With the study of adsorption in HSE06+D4 (starting from r²SCAN+rVV10's structures), we obtain for a monoclinic BiCuTe(100) slab (space group C2/m) an adsorption energy ΔE_H calculated with HSE06+D4 of 0.71 eV, an adsorption energy ΔE_Cl calculated with HSE06+D4 of -0.42 eV and a HSE06-D4 adsorption energy of H relative to that of Cl of 1.13 eV.
Calculations on amorphous In2O3-Al2O3-ZnO (molar ratio 54.1:29.4:16.5) with r²SCAN+rVV10 (remark: a learned potential made the glass) yield a glass-limit thermal conductivity at 300 K from Cahill's formula of 0.97 W m-1 K-1, a glass-limit thermal conductivity from Cahill's formula for T ≫ ΘD of 1.1 W m-1 K-1, a longitudinal elastic wave speed of 5.30 km s⁻¹ and a transverse sound velocity vt of 2.66 km s⁻¹.
With hybrid DFT (HSE06), we obtain for Sr2Zn2GeSn (space group P-6m2) a mean atomic volume of 26.7 Å3/atom.
With DFT (r2SCAN), we obtain for the (100) surface of Hf3N4 (space group C2/m) (ending in half a plane of Hf over N, from the bulk band edges) a CBM depth below vacuum of 1.08 eV.
With hybrid DFT (HSE06), we obtain for a V_N center in monoclinic ordered Sc0.125Ga0.875N (space group Cm) (site 2a at 0.76 0 0.65) (remark: further charges may be stable) a transition level ε(+2/+3) measured from the VBM of 0.50 eV, a transition level ε(+2/+3) measured down from the CBM of 2.89 eV, a transition level ε(+1/+2) measured from the VBM of 0.75 eV, a transition level ε(+1/+2) measured down from the CBM of 2.64 eV, a transition level ε(0/+1) measured from the VBM of 2.97 eV and a transition level ε(0/+1) measured down from the CBM of 0.41 eV.
With HSEsol+SOC, we obtain for Mn substituting for V in NbVP (space group P31m) (1 in 9) a density of states N(E) averaged over approximately EF ± 0.4 eV of 0.344 states/eV per atom.
Calculations on α-N (space group Pa-3) (at 2 GPa) with rVV10 (remark: doubtful: the result may have an error that comes from the set-up or the analysis) yield a lowest zone-centre optic mode frequency (negative when imaginary) of 12.60 cm⁻¹.
Calculations on Cs3Ag3Ta2S8 (space group C2) with r²SCAN+rVV10 yield a dE_g/dP of -115 meV/GPa, a theoretical V(dE_g/dV) of 1.71 eV, a theoretical logarithmic volume derivative of the minimum direct bandgap of 0.10 eV and a bulk modulus (K) of 14.8 GPa.
With DD-RSH-CAM, we obtain for a Cu_As center in triclinic Cu6As4S9 (space group P1) (site 1a at 0.26 0.75 1.0) (remark: further charges may be stable) a transition level ε(−2/−1) measured from the VBM of 0.91 eV and a transition level ε(−2/−1) measured down from the CBM of 0.37 eV.
With r²SCAN+rVV10 with HSE06 band edges, we obtain for Fe(110) on HfO2(−111) (baddeleyite structure) an Ec − EF at the interface of 1.90 eV.
With DFT (r2SCAN), we obtain for monoclinic K3Ba2OsO6 (space group C2/m) a valence-band separation Ev1 − Ev2 within the VBM spin channel of 0.01 eV.
With DFT (r2SCAN), we obtain for hexagonal HoMg2Cu9 (space group P6_3/mmc) a K0 of 114 GPa.
Calculations on rhombohedral AuInO2 (space group R-3m) with r²SCAN+rVV10 yield a ΔEf of -1.20 eV per atom.
With DFT (r2SCAN), we obtain for orthorhombic Hf3SnB (space group Cmcm) an avg. Bader vol. (Hf) of 16.2 Å³, an avg. Bader vol. (Sn) of 29.7 Å³ and an avg. Bader vol. (B) of 16.6 Å³.
With r²SCAN+rVV10, we obtain for GaTeSe2 (space group Pm) a gallium 4s occupation number per atom of 1.1, a Ga 4s-band center vs. VBM (occupied states) of -7.31 eV, a gallium 4p occupation number per atom of 1.8, a tellurium 5s occupation number per atom of 1.9, a Te 5s-band center vs. VBM (occupied states) of -11.20 eV and a tellurium 5p occupation number per atom of 3.7.
Calculations on an InGaSb2(100) [P-4m2] [zincblende (110)]/Al2O3(100) [C2/m] junction with r²SCAN+rVV10 yield a work of separation W_sep of 0.24 J/m2, a d_min (film–substrate) of 3.21 Å and an interfacial dipole of 0.06 eV.
With DFT (r2SCAN), we obtain for monoclinic LiHoP4O12 (space group C2/c) an avg. Bader vol. (Li) of 3.1 Å³, an avg. Bader vol. (Ho) of 12.8 Å³, an avg. Bader vol. (P) of 2.8 Å³ and an avg. Bader vol. (O) of 15.8 Å³.
Calculations on orthorhombic Sr2Pt3Zn4 (space group Cmce) with DFT (r2SCAN) yield a ħω_p (intraband, unscreened) of 3.70 eV, a smallest principal value of unscreened ħω_p of 2.96 eV, a first (lowest) plasmon energy of 11.24 eV, a −ε1/ε2 at 633 nm of 0.26, a solar energy absorption of an opaque layer of 39 % and a fraction of daylight transmitted by a 10-nm-thick film of 30 %.
With r²SCAN with HSE06's shift, we obtain for amorphous Se52Ge31Te17 (remark: a learned potential made the glass) an index of refraction at 1550 nm of 2.779.
With r²SCAN+rVV10, we obtain for CsGdTe2 (space group R-3m) a cesium 5p occupation number per atom of 6.0, a Cs 5p-band center vs. VBM (occupied states) of -8.63 eV, a gadolinium 5d occupation number per atom of 1.8, a gadolinium 4f occupation number per atom of 7.1, a Gd 4f-band center vs. VBM (occupied states) of -5.05 eV and a tellurium 5s occupation number per atom of 1.7.
Calculations on KZnCrCl6 (space group P-31c) with r²SCAN+U+rVV10 yield an effective density of states in the valence band at 300 K of 1.1e+21 cm⁻³, a valence-band separation Ev1 − Ev2 within the VBM spin channel of 0.00 eV and a splitting between the highest spin-up and highest spin-down valence states of 0.19 eV.
Calculations on orthorhombic MgNiGeO4 (space group Imma) with r²SCAN+U yield a Mg a-axis RMS displacement at 298 K of 0.068 Å, an rms displacement u_rms of Mg along [010] at T = 298 K of 0.063 Å, an rms thermal displacement of Mg atoms parallel to c at 298 K of 0.068 Å, a Ni a-axis RMS displacement at 298 K of 0.059 Å, an rms displacement u_rms of Ni along [010] at T = 298 K of 0.063 Å and an rms thermal displacement of Ni atoms parallel to c at 298 K of 0.060 Å.
With strained cells' levels (r²SCAN, without spin-orbit coupling), we obtain for β-GaO(OH) (space group Pmn21) an electron DP constant of 7.9 eV.
Calculations on BiInSe2 (space group R3m) (at 300 K) with r²SCAN+rVV10 yield a lattice thermal conductivity of 0.98 W m-1 K-1, a κL (isotopically pure) of 0.98 W m-1 K-1, a lattice thermal conductivity κL for 100 nm grains of 0.78 W m-1 K-1, a lattice thermal diffusivity of 0.70 mm²/s, an isochoric heat capacity Cv of 1.39 MJ/(m³ K) and a Cv-weighted anharmonic phonon linewidth as % of frequency of 5.8.